r2SCAN gives the (110) facet of gallium antimonide (GaSb) an E_surf of 0.6 J m-2. HSE06 predicts that NaAgMoO4 in Pnma has a computed Eg^dir of 3.99 eV and a computed band-gap energy (incl. SOC) of 3.89 eV. r2SCAN gives In₆Fe₆Y in No. 71 an enthalpy of formation of -0.1 eV atom⁻¹. r²SCAN with HSE06's shift predicts that non-crystalline Y₀.₃₅Al₀.₂₅Zr₀.₂₃Hf₀.₁₇O₁.₇ (remark: a learned potential made the glass) has a computed Tauc band gap of 5.444 eV and an index of refraction at 633 nm of 1.984. r2SCAN predicts that InNiY in No. 62 has an ε″ (interband, 3 eV) of 11 and an ε″ (interband, 5 eV) of 6.0. r²SCAN + SOC gives holes in Sc₂CaTe₄ in No. 10 (remark: The undoped crystal's own electrons and holes change the coefficient by 10 μV/K or more up to 10¹⁸ per cm³ at 300 K, up to 10¹⁹ at 600 K and up to 10²⁰ at 900 K, and the second set's often at heavier doping and lower temperature too. Those values hang on the gap, and on giving electrons and holes the same relaxation time. r2SCAN usually makes a gap too narrow. HSE06 gives these bands a gap of 0.54 eV) a thermopower S with 1e+18 carriers/cm³ at 900 K of 13 uV/K, a thermopower S with 1e+19 carriers/cm³ at 900 K of 75 uV/K and a thermopower S with 1e+20 carriers/cm³ at 900 K of 157 uV/K. HSE06 predicts that Zr4InO2Se in P-6m2 has a DOS near EF (about ±0.2 eV) of 0.525 states/eV per atom. r2SCAN predicts that sodium gallate (NaGaO₂) in No. 122 has a unit-cell edge length a of 5.176 angstrom and a cell length c of 7.687 angstrom. HSE06 predicts that Na₂MnS₂O₈ in No. 15 has a high-frequency dielectric constant ε∞ of 2.44, a refractive index n of 1.56, a birefringence Δn of 0.015, a reflectance in the transparent region below the gap of 0.048 and an electronic contribution to the polarizability of 12.3 Å³ per formula unit. r²SCAN+rVV10 predicts that MoW₃Se₈ in No. 187 has a basal-plane hole effective mass of 0.80 m₀ and a hole mass parallel to the c-axis of 3.0 m₀. r²SCAN+rVV10 gives C₁₄H₁₃BrN₂O₂S in No. 2 a mean C Bader volume of 10.7 Å³, a mean H Bader volume of 6.3 Å³, a mean O Bader volume of 17.5 Å³, a mean N Bader volume of 13.3 Å³, a mean S Bader volume of 5.7 Å³ and a mean Br Bader volume of 36.7 Å³. PBEsol gives W₂ZrTiN₄ in No. 38 (on the lattice of TiNbW2N4) a DOS near EF (about ±0.2 eV) of 0.180 states/eV per atom. HSE06 gives ν-europium borate a high-frequency dielectric constant ε∞ of 3.44, a refractive index n of 1.85, a birefringence Δn of 0.131, a reflectance in the transparent region below the gap of 0.090 and an electronic contribution to the polarizability of 6.34 Å³ per formula unit. r2SCAN gives Al₃Ni₃Zr₂Sc in No. 38 a volume-specific absorption cross-section σ_abs/V of a small sphere in H₂O (400–700 nm) of 13 μm²/μm³ and a volume-specific absorption cross-section σ_abs/V of a small sphere in H₂O (700–1350 nm) of 4.0 μm²/μm³. r2SCAN gives AgPd₈Mg₂ in No. 12 a volume-specific absorption cross-section σ_abs/V of a small sphere in H₂O (400–700 nm) of 19 μm²/μm³ and a volume-specific absorption cross-section σ_abs/V of a small sphere in H₂O (700–1350 nm) of 4.6 μm²/μm³. r²SCAN+rVV10 gives Pu₂NaKBr₈ in No. 10 a magnetic moment of 0.0 μ_B/atom. r²SCAN + SOC predicts that holes in ZnCd₂Se₂S in No. 36 has a thermopower S with 1e+18 carriers/cm³ at 600 K of 612 uV/K, a thermopower S with 1e+19 carriers/cm³ at 600 K of 415 uV/K, a thermopower S with 1e+20 carriers/cm³ at 600 K of 231 uV/K and a thermopower S with 1e+21 carriers/cm³ at 600 K of 95 uV/K. r²SCAN+rVV10 predicts that the (001) facet of Cd₂MgRbCsTe₄ in No. 55 has a VBM depth below vacuum of 3.4 eV. r2SCAN gives MgCuBaSe₃ in No. 63 an ε″ (interband, 0.5 eV) of 26, an ε″ (interband, 0.75 eV) of 8.0, an ε″ (interband, 1 eV) of 4.1, an ε″ (interband, 1.25 eV) of 2.6, an ε″ (interband, 1.5 eV) of 1.7 and an ε″ (interband, 2 eV) of 0.40. r²SCAN+rVV10 with HSE06 band edges gives the BeO (112̄0)/MgF₂ (100) heterojunction a valence band step from MgF₂ to BeO of 2.48 eV and a conduction band step from MgF₂ to BeO of 2.45 eV. r2SCAN predicts that antiperovskite Pt₃SrP (remark: has imaginary modes; without LO-TO splitting) has a highest optical phonon frequency at Γ of 429 cm^-1. r²SCAN with HSE06 band edges gives a P monovacancy in SnMgP₂ in No. 122 (in the growth that favours it most) a formation energy at the VBM for charge state +3 of 1.18 eV, a formation energy at the VBM for charge state +2 of 1.19 eV, a formation energy at the VBM for charge state +1 of 1.05 eV, a formation energy at the VBM for charge state 0 of 1.90 eV and a formation energy at the VBM for charge state -1 of 3.12 eV. r²SCAN+rVV10 gives the (101) facet of Tl₅Se₂I in No. 140 (outermost layer a half-occupied layer of Tl, subsurface Se) an azimuthally averaged tensile surface stress of 0.3 N/m. r²SCAN+rVV10 with HSE06 band edges gives a Se monovacancy in B4 magnesium selenide (remark: further charges may be stable) an E(+2/0) - E_VBM of 2.00 eV and an E_CBM - E(+2/0) of 1.68 eV. r²SCAN and r²SCAN+rVV10 gives zinc phosphorus triselenide (Zn₂P₂Se₆) in No. 12 a high-frequency dielectric constant ε∞ of 7.55, an ionic contribution to the dielectric constant of 7.65, a refractive index n of 2.75, a birefringence Δn of 0.745, a reflectance in the transparent region below the gap of 0.218 and an electronic contribution to the polarizability of 37.6 Å³ per formula unit. r²SCAN+rVV10 gives the CuCl (110)/BiAlO₃ (112̄0) interface a d_min (film–substrate) of 1.85 angstrom. PBEsol predicts that Fe₂BaSbAs in No. 107 (remark: without LO-TO splitting) has a highest optical phonon frequency at Γ of 310 cm^-1. QSGW with the vertex predicts that ZnSnGeAsP in P1 has a QP energy gap at the vertex-corrected QSGW level of 0.42 eV and a vertex-corrected QSGW direct band gap of 0.69 eV. r2SCAN gives Al₄Mn₅Ti in No. 123 a volume-specific absorption cross-section σ_abs/V of a small sphere in H₂O (400–700 nm) of 16 μm²/μm³ and a volume-specific absorption cross-section σ_abs/V of a small sphere in H₂O (700–1350 nm) of 7.1 μm²/μm³. r2SCAN predicts that U₄PS₃ in No. 166 has a spontaneous magnetization of 0.68 T and an electron spin polarisation at εF of 28 %. HSE06 gives Rb2TlCrBr6 in P21/c a largest absolute integrated magnetization in any Cr atomic sphere of 2.96 Bohr magnetons. r2SCAN gives InMgY in No. 189 a root mean square atomic displacement (Y, ∥ c, 298 K) of 0.087 angstrom, an Y RMS displacement ⊥ c at 298 K of 0.094 angstrom, a root mean square atomic displacement (Mg, ∥ c, 298 K) of 0.107 angstrom, a Mg RMS displacement ⊥ c at 298 K of 0.100 angstrom, a root mean square atomic displacement (In, ∥ c, 298 K) of 0.083 angstrom and an In RMS displacement ⊥ c at 298 K of 0.094 angstrom.